First-principles data

- HfTi2Ir intermetallic in Immm: r2SCAN resistivity times mean free path along worst axis 29.3 ×10⁻¹⁶ Ω m²
- Pd4PtAu7 in P-3m1: r2SCAN resistivity times mean free path along worst axis 14.7 ×10⁻¹⁶ Ω m²
- CaNi2Sb2 in I4/mmm: r2SCAN resistivity times mean free path along worst axis 15.6 ×10⁻¹⁶ Ω m²
- La2Zn intermetallic in C2/m: r2SCAN resistivity times mean free path along worst axis 21.6 ×10⁻¹⁶ Ω m²
- niobium chromium boride NbCrB4 in P6/mmm: r2SCAN resistivity times mean free path along worst axis 19.8 ×10⁻¹⁶ Ω m²
- manganese palladium nitride Mn2PdN in Pmmn: r2SCAN resistivity times mean free path along worst axis 29.9 ×10⁻¹⁶ Ω m²
- Sr2Au4ZnGa3 in P-4m2: r2SCAN resistivity times mean free path along worst axis 21.5 ×10⁻¹⁶ Ω m²
- Mg7Ga2Al2 in C2/m: r2SCAN resistivity times mean free path along worst axis 15.1 ×10⁻¹⁶ Ω m²
- nickel aluminum silicide Ni8AlSi2 in Immm: r2SCAN resistivity times mean free path along worst axis 19.5 ×10⁻¹⁶ Ω m²
- CaAg12 intermetallic in I4/mmm: r2SCAN resistivity times mean free path along worst axis 12.6 ×10⁻¹⁶ Ω m²
- Mg2Pd4In3 in P-3m1: r2SCAN resistivity times mean free path along worst axis 11.4 ×10⁻¹⁶ Ω m²
- Zr3V2Ga6 in Pmmn: r2SCAN resistivity times mean free path along worst axis 58.5 ×10⁻¹⁶ Ω m²
- NaZn5 intermetallic in P6/mmm: r2SCAN resistivity times mean free path along worst axis 14.4 ×10⁻¹⁶ Ω m²
- WPd12Al3 intermetallic in P4/mmm: r2SCAN resistivity times mean free path along worst axis 44.7 ×10⁻¹⁶ Ω m²
- Ti2FeNi in P4/mmm: r2SCAN resistivity times mean free path along worst axis 8.38 ×10⁻¹⁶ Ω m², spin polarisation of current 44 %
- Mg4Ag4Zn3 intermetallic in I4/mmm: r2SCAN resistivity times mean free path along worst axis 15.0 ×10⁻¹⁶ Ω m²
- lanthanum palladium carbide La3PdC in C2/m: r2SCAN resistivity times mean free path along worst axis 37.4 ×10⁻¹⁶ Ω m²
- ZrPd14In intermetallic in P4/mmm: r2SCAN resistivity times mean free path along worst axis 14.1 ×10⁻¹⁶ Ω m²
- TaRh5Ga4 intermetallic in P4/mmm: r2SCAN resistivity times mean free path along worst axis 21.8 ×10⁻¹⁶ Ω m²
- YRh2Ga intermetallic in R-3m: r2SCAN resistivity times mean free path along worst axis 31.6 ×10⁻¹⁶ Ω m²
- Pd3Ag5 intermetallic in Cmmm: r2SCAN resistivity times mean free path along worst axis 11.8 ×10⁻¹⁶ Ω m²
- Y3CuSn3 intermetallic in C2/m: r2SCAN resistivity times mean free path along worst axis 59.5 ×10⁻¹⁶ Ω m²
- aluminium diboride in P6/mmm: r2SCAN resistivity times mean free path along worst axis 11.2 ×10⁻¹⁶ Ω m²
- calcium nickel indium silicide Ca3NiIn3Si2 in P-62m: r2SCAN resistivity times mean free path along worst axis 32.3 ×10⁻¹⁶ Ω m²
- Hf5Ru6Sn intermetallic in Immm: r2SCAN resistivity times mean free path along worst axis 187 ×10⁻¹⁶ Ω m²
- SrRhPd2Ga4 in R-3m: r2SCAN resistivity times mean free path along worst axis 38.0 ×10⁻¹⁶ Ω m²
- strontium copper germanide SrCu5Ge2 in Immm: r2SCAN resistivity times mean free path along worst axis 15.2 ×10⁻¹⁶ Ω m²
- LaMg5Sb4 in P-3m1: r2SCAN+rVV10 resistivity times mean free path along worst axis 296 ×10⁻¹⁶ Ω m²
- Ta2Ru5B2P in P4/mbm: r2SCAN resistivity times mean free path along worst axis 53.0 ×10⁻¹⁶ Ω m²
- ScRh6Al5 intermetallic in Cmmm: r2SCAN resistivity times mean free path along worst axis 21.8 ×10⁻¹⁶ Ω m²
- BaPt3Ga5 intermetallic in Cmcm: r2SCAN resistivity times mean free path along worst axis 46.1 ×10⁻¹⁶ Ω m²
- ScZr3 intermetallic in Imm2: r2SCAN resistivity times mean free path along worst axis 35.6 ×10⁻¹⁶ Ω m²